compound & symmetry & system & method & electron-phonon coupling parameter & electron MFP at 300 K [nm] \\
\hline
cubic W$_3$Ti & Fm$\bar{3}$m, cubic & on the lattice of W3Mo & DFT-r2SCAN & 0.372 & 9.274 \\
B20 PtAl & P2$_1$3, cubic & - & DFT-r2SCAN & 0.140 & 18.81 \\
TaV2W3 & Amm2 & on the lattice of TaNb2W3 & DFT-PBEsol & 0.494 & 6.323 \\
monoclinic Ru$_2$Ni & C2/c, monoclinic & - & DFT-r2SCAN & 0.422 & 4.015 \\
orthorhombic AlAg & Pmmn, orthorhombic & - & DFT-r2SCAN & 0.260 & 21.93 \\
Ti$_2$CGe MAX phase & P6$_3$/mmc, hexagonal & +0.5% biaxial strain in the (10-10) plane & DFT-PBEsol & 0.313 & 8.586 \\
cubic Ca$_2$PdCu & Fm$\bar{3}$m, cubic & - & DFT-r2SCAN & 0.361 & 10.69 \\